CeAm2TaO6 in P21/c by r²SCAN+U → electrons per atom (filled shells, Am 5f) 6.8, band centre from the valence band top (filled shells, Am 5f) -0.20 eV, electrons per atom (filled shells, Ta 5d) 2.4, band centre from the valence band top (filled shells, Ta 5d) -6.71 eV, electrons per atom (filled shells, O 2p) 4.8, band centre from the valence band top (filled shells, O 2p) -5.35 eV